First-principles data

According to dielectric-dependent PBE0, Si with an a-Sc₀.₈Ti₀.₂O₁.₆ overlayer (remark: a learned potential made the glass; this method failed its lab check) has a calculated forbidden gap width of the dielectric of 5.537 eV. According to r²SCAN+rVV10, orthorhombic In₅AsP₂SO₂ [No. 25] (remark: doubtful: the cell and its end members may not have kept one structure) has a mixing enthalpy with respect to Pmm2 In₅As₃SO₂ and Pmm2 In₅P₃SO₂ of 0.619 meV per atom. According to r²SCAN, tetragonal CuGa₅Se₈ [No. 111] has a slope of E_g versus pressure of 76.6 meV/GPa, a calculated ∂E_g/∂(ln V) of -3.48 eV, a calculated direct band gap deformation potential ∂E_g,dir/∂ln V of -3.33 eV and an inverse volume compressibility of 45.4 GPa. According to HSE, RbGaH3 [P-62m] has a calculated band-gap energy of 3.85 eV. According to r²SCAN, trigonal Ti₂Rh₃Cu [No. 164] has a calculated band-gap energy of 0.00 eV. At the r²SCAN level, Mg3ZnBi [P21/m] shows a number of 3d electrons per zinc atom in filled states of 10, an occupied Zn 3d band centre relative to E_F of -7.69 eV, a number of 6s electrons per bismuth atom in filled states of 1.9, an occupied Bi 6s band centre relative to E_F of -11.49 eV, a number of 6p electrons per bismuth atom in filled states of 4.7 and an occupied Bi 6p band centre relative to E_F of -3.06 eV. At the HLE17 level, monoclinic SrPb₂SnTe₃S [No. 6] (-1% uniaxial strain along [100]) shows a hole effective mass (harmonic mean over directions) of 0.214 m_0. According to r²SCAN, a dilute Ta impurity in cubic ErMnNi₄ [No. 216] (remark: it replaces Er; with a chemical potential of -1.14 eV for the replaced atom) has an E_sol relative to the pure solute element of -0.49 eV. According to r²SCAN, tetragonal Sc₂TiZnC [No. 123] has an interband ε_2 averaged over 800–2500 nm of 21. At the OFR2 level, substitutional Au on the Ag site in cubic PtAg₃ [No. 221] (1 in 24) (remark: doubtful: it includes the strain energy of another functional's geometry) shows a substitutional energy of -0.10 eV. According to HSE06 + spin-orbit coupling, conduction electrons in trigonal ordered MoSe₁.₅S₀.₅ [No. 156] has a Seebeck coefficient α for a doping density of 1e+18/cm³ at 900 K of -683 uV/K, a Seebeck coefficient α for a doping density of 1e+19/cm³ at 900 K of -496 uV/K, a Seebeck coefficient α for a doping density of 1e+20/cm³ at 900 K of -303 uV/K and a Seebeck coefficient α for a doping density of 1e+21/cm³ at 900 K of -139 uV/K. According to r²SCAN, monoclinic Cr₃Se₃S [No. 8] (at 600 K) (remark: metallic, and in good metals electrons carry most of the heat; the lattice part leaves out scattering by electrons, so may be too high) has a lattice thermal conductivity along the a axis within a single 100 nm grain of 1.6 W/m·K, a lattice thermal conductivity κ_L of an individual 100 nm crystallite along the b axis of 2.9 W/m·K and a κ_L ∥ c (within one 100 nm grain) of 1.7 W/m·K.